First-principles data

NbSn₂ contact to Si (001) / r2SCAN / interfacial energy 1.05 J/m2
MgTe (F-43m), Pr on Mg's site / r2SCAN+rVV10 with HSE06 band edges (remark: further charges may be stable) / ZPL (h⁺ capture at q = 0) 2.48 eV / lattice relaxation energy for hole capture by the 0 charge state 0.20 eV / average vibrational quantum for hole capture by a center of charge 0 31 meV / lower-bound Huang-Rhys factor for capture of a hole by the defect with charge 0 6.3 / classical barrier ΔEb for non-radiative hole capture in the 0 charge state 6.63 eV / emission peak energy for radiative hole capture in charge state 0 2.29 eV
Ti2CrH2 (I4/mmm) / PBEsol / softest optical mode frequency at q = 0 (negative if unstable) 193.3 1/cm
rhombohedral ZnInGaO₄ (No. 160), holes / r2SCAN + spin-orbit coupling / thermopower at room temperature for a doping level of 1e+18 cm⁻³ 656 uV/K / thermopower at room temperature for a doping level of 1e+19 cm⁻³ 458 uV/K / thermopower at room temperature for a doping level of 1e+20 cm⁻³ 265 uV/K / thermopower at room temperature for a doping level of 1e+21 cm⁻³ 95 uV/K
triclinic Ba₅Ti₂N₆ (No. 2) / r2SCAN / B0 64 GPa
monoclinic Y₄SbPSe₂ (No. 10), Mössbauer signal from 121Sb nuclei / r2SCAN+rVV10 / δ(Sb) relative to InSb 1.67 mm/s / Sb quadrupole coupling constant -0.58 mm/s / electric field gradient (EFG) Vzz at antimony nuclei 1.32 ×10²¹ V/m² / (Vxx − Vyy)/Vzz at the Sb site 0.03
orthorhombic Ca₂RhIrSi₂ (No. 72) / r2SCAN / electric field gradient (EFG) Vzz at silicon nuclei -0.73 ×10²¹ V/m² / (Vxx − Vyy)/Vzz at the Si site 0.38
cubic Sr₃LaFe₄O₁₂ (No. 229) / HSE06 / calculated energy gap for one spin direction 2.19 eV